First-principles data

At the r²SCAN+U level, F11 Ni6 O1 in P1, no. 1 shows an atomic volume of 11 Å3/atom.
At the DFT-r2SCAN level, Fe5 Si4 W1 in P4/mmm, no. 123 shows a magnetization M of 0.0 μ_B/atom.
According to DFT-r2SCAN, strontium dialuminate in C2/c, no. 15 (temperature: 600 K) has a κph ∥ a of 3.9 W/mK, a κL along b of 3.8 W/mK and a κ_lat (c axis) of 5.8 W/mK.
According to r²SCAN+rVV10, the (101) facet of Se1 Te2 Zn3 in Cc, no. 9 (terminated by Zn over ZnTe2Se, from the bulk band edges) has a surface ionisation energy of 5.5 eV.
According to DFT-r2SCAN, Al1 Cr1 Si1 in Cm, no. 8 has a dNN(Cr–Si) of 2.47 Å and a dNN(Cr–Al) of 2.58 Å.
According to r²SCAN+rVV10 with HSE06 band edges, interstitial Se in ScSbSe3 in P21/m (remark: further charges may be stable) has an ε(2-/0) − Ev of 0.70 eV and an Ec − ε(2-/0) of 0.43 eV.
At the DFT-HSE06 level, Mo2 Re1 Te8 Ti1 in Pmm2, no. 25 (remark: doubtful: the cells may be in different spin or electronic states, so their differences needn't come from the stated change) shows a magnetization M of 0.0 μ_B/atom.
At the r²SCAN+rVV10 level, C6H4Cl2CuN2S in P21/m shows a single-crystal elastic constant C46 of -3.3 GPa.
At the DFT-HSE06 level, Sr vacancy in Sr4Hf3SnO12 in P-1 (site 2i at 0.5 0.03 0.25) shows an ε(2+/3+) − Ev of 0.09 eV, an Ec − ε(2+/3+) of 5.84 eV, an ε(2-/1-) − Ev of 0.87 eV and an Ec − ε(2-/1-) of 5.06 eV.
According to TM, Ir1 Ni3 Si2 in P-6m2, no. 187 (remark: doubtful: it includes the strain energy of another functional's geometry) has a ΔHf of -0.5 eV atom⁻¹.
According to r²SCAN+U, Cs2 F6 K1 Mo1 in Fm-3m, no. 225 has a principal EFG component Vzz at the Cs site of 0.00 ×10²¹ V/m², a principal EFG component Vzz at the K site of 0.00 ×10²¹ V/m², a principal EFG component Vzz at the Mo site of 0.00 ×10²¹ V/m², a principal EFG component Vzz at the F site of 6.44 ×10²¹ V/m² and an EFG asymmetry parameter η at the F site of 0.00.
At the DFT-r2SCAN level, In1 Sb2 Ti8 in C2/m, no. 12 shows a logarithmic derivative of the magnetic moment with respect to volume of 2.11 and a B of 102 GPa.
At the DFT-r2SCAN level, Cs3IO5 in Cmcm shows an energy spacing of the two uppermost valence bands of 0.00 eV.
At the r²SCAN+rVV10 shifted to the HSE06 gap level, Hg1 K1 Se1 Tl1 in F-43m, no. 216 shows a linear absorption coefficient (direct transitions, 589 nm) of 17 per μm and an ideal solar cell efficiency for a 0.5 μm thick absorber with direct absorption only of 28.7 %.
At the DFT-r2SCAN level, La3 Si5 in Cmcm, no. 63 shows a bulk resistivity times mean free path along the axis where the product is largest of 31.0 ×10⁻¹⁶ Ω m².
According to DFT-r2SCAN, Cu2 F6 K1 Tl1 in Fm-3m, no. 225 has a magnetic polarization J of 0.18 T and a spin polarization at the Fermi level of -100 %.
According to DFT-r2SCAN, Fe1 Ga2 Rh4 Y1 in P4/mmm, no. 123 has a bulk resistivity times mean free path along the axis where the product is largest of 39.1 ×10⁻¹⁶ Ω m² and a spin polarization P of the electric current of 49 %.
According to r²SCAN + SOC, C8H18Cl6N10P6 in P-1, no. 2 has a spin-splitting energy ΔE (VB) of 0.00 meV, a valence-band linear Rashba/Dresselhaus spin-splitting coefficient of 0.00 eV Å, a conduction band spin-splitting energy of 0.00 meV and a spin-splitting strength α in the conduction band of 0.00 eV Å.
According to r²SCAN + SOC, holes in ScP3O9 in Cc (remark: The holes are so heavy that they may hop rather than move in bands, which the calculation assumes) has a thermopower at 300 K for a doping level of 1e+18 cm⁻³ of 724 uV/K, a thermopower at 300 K for a doping level of 1e+19 cm⁻³ of 526 uV/K, a thermopower at 300 K for a doping level of 1e+20 cm⁻³ of 328 uV/K and a thermopower at 300 K for a doping level of 1e+21 cm⁻³ of 133 uV/K.
At the DFT-r2SCAN level, Ge1 S3 Sc4 in I4/mmm, no. 139 shows a ΔHf of -1.9 eV atom⁻¹.
According to r²SCAN+rVV10, Pbcn Mo2C(010) on C2/m ZnV2O6(001) has a minimum interfacial distance of 2.05 Å and an interface dipole potential step ΔV of -0.452 eV.
According to r²SCAN+rVV10, Y8SiTe3S3 in R-3m has an absorptive part of the interband relative permittivity at 3 eV of 6.0 and an absorptive part of the interband relative permittivity at 5 eV of 5.9.
According to DFT-r2SCAN, B1 Ca2 H1 N2 in Pnma, no. 62 has an electron Fröhlich coupling constant of 2.71, an electron polaron binding energy Ep of 196 meV, a polaron-renormalized electron effective mass of 2.4 m_0, a Fröhlich coupling constant α for holes of 2.64, a polaron binding energy Ep (holes) of 191 meV and a polaron-renormalised hole mass of 2.2 m_0.
At the optPBE-vdW level, a neutral Ni antisite on the Mo site in double perovskite Ba2MoNiO6 (cell size N_atoms = 40) (remark: not the ground state; doubtful: the moment doesn't fit the electron count, so bands are partly filled on this k-mesh) shows a total spin magnetic moment of the cell of 7.799 Bohr magnetons and a largest atomic spin magnetic moment of 1.572 Bohr magnetons.
At the DFT-r2SCAN level, Ta2CrFe3 in R-3m shows a modulus of rigidity of 102 GPa, an elastic modulus (E) of 261 GPa, a Poisson's ratio of 0.28, a density of 12 g/cm3, a B of 199 GPa and a universal anisotropy index A^U of 0.16.
At the derived from the RPA on formation and cohesion (on r²SCAN's orbitals) level, As1 Ba1 In1 in Pnma, no. 62 shows a negative of the RPA specific enthalpy of formation of 0.821 kJ/g.
According to r²SCAN+rVV10, tetragonal Dy2O2Te(103) on a cubic GaAs(110) substrate has an interface separation energy of 0.64 J m-2, a minimum interfacial distance of 2.02 Å and an interface dipole potential step ΔV of -0.67 eV.
According to PET-MAD-S 1.6 (machine-learned potential), Be1 F6 Na1 Rb2 in Fm-3m, no. 225 has a frequency of the lowest Γ-point optical mode (negative values denote imaginary frequencies) of 98.70 cm^-1.
According to DFT-HSE06, C14H18Br2At2N2 in P-1, no. 2 (under 4.5 GPa pressure) (remark: doubtful: the cell isn't fully relaxed) has a calculated VBM–CBM gap of 3.2 eV.
According to DFT-r2SCAN, Ba1 Ir1 O6 Sr2 in P21/c, no. 14 has a ΔHf of -2.2 eV atom⁻¹.
At the DFT-r2SCAN level, Ru1 Y2 Zn2 in C2/m, no. 12 shows a width of the photon-energy range with hyperbolic dispersion of 0.00 eV and an average interband contribution to Im(ε) in the 800–2500 nm range of 41.
According to DFT-r2SCAN, Fe1 O12 Rb2 Te3 in R-3m, no. 166 has an energy offset ΔE to the next same-spin valence band of 0.68 eV.